First-principles data

compound  space group  system  functional  remark  result
BiScO4 (bismuth scandium oxide)  No. 65  -  r2SCAN  -  formation enthalpy -2.14 eV/atom
AgMg2F5 (silver magnesium fluoride)  No. 63  electrons in the conduction band  HSE06 + SOC  -  Seebeck coefficient α for a doping density of 1e+18/cm³ at 600 K -512 μV/K; Seebeck coefficient α for a doping density of 1e+19/cm³ at 600 K -316 μV/K; Seebeck coefficient α for a doping density of 1e+20/cm³ at 600 K -139 μV/K
C7H3Br2N  No. 12  -  r²SCAN+rVV10  -  E above hull 361 meV/atom; energy of cohesion 5.14 eV/atom; D_calc 2.39 g/cm3
S phase (MgCuAl2)  -  -  r2SCAN  -  DOS(E_F) 0.27 per eV per atom
GaSe (0001) [P6_3/mmc]/Na2O (111) stack  -  -  r²SCAN+rVV10 with HSE06 band edges  -  valence band discontinuity ΔE_v (positive if higher in GaSe) -0.62 eV; conduction band discontinuity ΔE_c (positive if higher in GaSe) -2.42 eV
SnGe (tin germanide)  No. 12  under 6 GPa  PBEsol  -  lowest ω_opt(Γ) (< 0 if imaginary) 29.28 cm^-1
Sn2TeS2  No. 40  -  r²SCAN+rVV10  -  shear modulus G 14 GPa; Young's modulus of elasticity 35 GPa
C8H2Ag5N5O9  No. 2  -  r²SCAN+rVV10  -  mean Ag Bader volume 18.7 Å3; mean C Bader volume 10.3 Å3; mean O Bader volume 13.4 Å3; mean N Bader volume 7.8 Å3; mean H Bader volume 4.9 Å3
intermetallic Cu12Al  No. 204  (100) slab  r2SCAN  -  γ_surf 1.62 J/m^2
ScGaN2 (scandium gallium nitride)  No. 33  -  r2SCAN  -  net magnetic moment μ 0.00 μB per atom
Mn2FeGe (manganese iron germanide)  No. 216  (110) slab, top layer Mn2FeGe, then Mn2FeGe  r2SCAN  -  isotropic part of the surface stress tensor (positive for tension) 1.2 N/m
CsRb2InBr4 (cesium rubidium indium bromide)  No. 10  +3.6% strain applied along the [010] axis  r²SCAN+rVV10  -  calculated direct gap E_g,dir 3.506 eV
monoclinic K3NaCr2O8  -  -  r2SCAN  -  net magnetic moment μ 0.00 μB per atom
Y3Hf3CoTe2 (yttrium hafnium cobalt telluride)  No. 189  -  r2SCAN  -  V/N 23.7 A^3/atom
K3(B12H12)I  No. 166  electrons in the conduction band  r²SCAN + SOC  -  peak τ-scaled power factor σS²/τ at 300 K 2.7 ×10¹⁰ W/(m K² s); peak τ-scaled power factor σS²/τ at 600 K 7.5 ×10¹⁰ W/(m K² s); peak τ-scaled power factor σS²/τ at 900 K 14 ×10¹⁰ W/(m K² s)
zircon-type scandium vanadate  No. 141  at a temperature of 300 K  r2SCAN  -  lattice thermal conductivity (k_L) 3.9 W m-1 K-1; isotopically pure κ_ph 3.9 W m-1 K-1; lattice thermal conductivity of a polycrystal with 100 nm grains 3.5 W m-1 K-1; lattice thermal diffusivity 1.5 mm²/s; constant-volume heat capacity 2.59 MJ/(m³ K); C_v-weighted anharmonic phonon linewidth as % of frequency 4.0
Na2VO(SO4)2  No. 19  -  r²SCAN+U  -  m_h* along a 3.9 m0
4H-silicon carbide  No. 186  F–N complex (F_C–N_C)  r2SCAN  -  complex binding energy (positive = bound) for (F_C–N_C)[2+] formed from F_C[1+] + N_C[1+] -0.26 eV; complex binding energy (positive = bound) for (F_C–N_C)[0] formed from F_C[1-] + N_C[1+] 1.15 eV
KSr2USe5 (potassium strontium uranium selenide)  No. 71  -  r²SCAN+rVV10  -  magnitude of the U spin magnetic moment with spin-orbit coupling 1.15 μ_B
ScBi2S4Br  No. 12  -  PBEsol  doubtful: it relaxed to a cell whose proportions differ from the given one's by over 8%  lowest ω_opt(Γ) (< 0 if imaginary) 43.54 cm^-1
C15H11NO2S6  No. 2  -  r²SCAN+rVV10  -  E above hull 306 meV/atom; energy of cohesion 4.83 eV/atom; D_calc 1.74 g/cm3
intermetallic Zr2Pt3  No. 63  -  PBEsol  -  formation enthalpy -1.06 eV/atom
Ba2CaNbO6  C2/m  -3% uniaxial strain along [100]  PBEsol  -  lowest ω_opt(Γ) (< 0 if imaginary) 44.90 cm^-1
glassy Zr33.33O66.67  -  Te substitutional on Zr (Te_Zr), ⟨…⟩ over sites  HSE06  this method missed its lab check; a learned potential made the glass  ε_vert(+2→+1) − E_VBM 4.44 eV; E_C − E_t, vertical transition +2 → +1 0.77 eV; ε_vert(+1→+2) − E_VBM 0.91 eV; E_C − E_t, vertical transition +1 → +2 4.30 eV; ε_vert(+1→0) − E_VBM 3.04 eV; E_C − E_t, vertical transition +1 → 0 2.17 eV